Calculated properties

Calculations on NiRu2Ga3 (P4/mmm) with r2SCAN yield a real part of the dielectric constant at a wavelength of 633 nm of 4.0 and an imaginary part of the dielectric function at 633 nm of 13.